DFT results

TiSi$_{2}$(010) (Cmcm)/cubic FeS$_{2}$(100) by r2SCAN+rVV10 → shortest nearest-neighbour distance across the interface 2.33 Å, interfacial dipole -0.42 eV
cubic C(100)/cubic BaO(100) by r2SCAN+rVV10 → shortest nearest-neighbour distance across the interface 1.40 Å
tetragonal TaP(001)/rhombohedral LaCuO$_{3}$(01-12) by r2SCAN+rVV10 → shortest nearest-neighbour distance across the interface 1.95 Å
P63/mmc Cr2AlC(0001) on P2/c Lu2WO6(001) by r2SCAN+rVV10 → shortest nearest-neighbour distance across the interface 1.83 Å, interfacial dipole 0.866 eV
P63/mmc Tc(0001) on P-3m1 La2O2S(0001) by r2SCAN+rVV10 → shortest nearest-neighbour distance across the interface 2.19 Å, interfacial dipole 2.22 eV
body-centered tetragonal In(110)/rhombohedral LaAlO$_{3}$(01-12) by r2SCAN+rVV10 → shortest nearest-neighbour distance across the interface 2.18 Å
cubic TiN(100)/rhombohedral Ba$_{2}$BiSbO$_{6}$(01-12) by r2SCAN+rVV10 → shortest nearest-neighbour distance across the interface 1.91 Å
Ccce AuSn4(010) on P21/c HfO2(11-1) by r2SCAN+rVV10 → shortest nearest-neighbour distance across the interface 2.14 Å, interfacial dipole 0.480 eV
cubic TiC(100)/orthorhombic NiSi(111) by r2SCAN+rVV10 → shortest nearest-neighbour distance across the interface 1.82 Å
tetragonal MnGa(001)/tetragonal CdZnTe$_{2}$(001) [zincblende (100)] by r2SCAN+rVV10 → shortest nearest-neighbour distance across the interface 2.57 Å
tetragonal TaO$_{2}$(110)/hexagonal AlN(11-20) by r2SCAN+rVV10 → shortest nearest-neighbour distance across the interface 1.81 Å, interfacial dipole 0.62 eV
rhombohedral Bi(01-12)/scheelite-type CaZnF$_{4}$(101) by r2SCAN+rVV10 → shortest nearest-neighbour distance across the interface 2.63 Å, interfacial dipole -0.96 eV
tetragonal Ti$_{5}$Si$_{4}$(100)/monoclinic TaON(11-1) by r2SCAN+rVV10 → shortest nearest-neighbour distance across the interface 1.87 Å, interfacial dipole -0.96 eV
cubic VN(100)/wurtzite-derived Mg$_{2}$PN$_{3}$(100) by r2SCAN+rVV10 → shortest nearest-neighbour distance across the interface 2.32 Å, interfacial dipole 1.35 eV
cubic MgAl$_{2}$O$_{4}$(100)/tetragonal HfO$_{2}$(001) by r2SCAN+rVV10 → shortest nearest-neighbour distance across the interface 1.80 Å
orthorhombic Y$_{4}$C$_{5}$(100)/monoclinic InGa$_{3}$N$_{4}$(010) [wurtzite (11-20)] by r2SCAN+rVV10 → shortest nearest-neighbour distance across the interface 2.25 Å, interfacial dipole -0.759 eV
cubic Si(111)/chalcopyrite MgGeAs$_{2}$(110) by r2SCAN+rVV10 → shortest nearest-neighbour distance across the interface 2.34 Å
rhombohedral PdCoO$_{2}$(0001)/tetragonal InGaAs$_{2}$(100) [zincblende (110)], fit 4 by r2SCAN+rVV10 → shortest nearest-neighbour distance across the interface 2.29 Å, interfacial dipole -0.0313 eV
Pmmn Ag3Sn(001) on P-31m BaSb2O6(11-20) by r2SCAN+rVV10 → shortest nearest-neighbour distance across the interface 1.99 Å, interfacial dipole -0.97 eV
tetragonal MoO$_{2}$(100)/tetragonal NiSi$_{3}$P$_{4}$(102) by r2SCAN+rVV10 → shortest nearest-neighbour distance across the interface 1.64 Å, interfacial dipole 1.22 eV
cubic Mo$_{3}$Si(111)/hexagonal InGaO$_{3}$(0001) by r2SCAN+rVV10 → shortest nearest-neighbour distance across the interface 1.95 Å, interfacial dipole -0.71 eV
I4/mmm Ca4As2O(001) on Fd-3m MgSc2S4(100) by r2SCAN+rVV10 → shortest nearest-neighbour distance across the interface 2.60 Å
P63/mmc NbSe2(0001) on C2/m ZnV2O6(201) by r2SCAN+rVV10 → shortest nearest-neighbour distance across the interface 2.95 Å, interfacial dipole -0.405 eV
Chevrel-phase Mo$_{3}$Te$_{4}$(10-11)/cubic BAs(110) by r2SCAN+rVV10 → shortest nearest-neighbour distance across the interface 2.39 Å, interfacial dipole 0.06 eV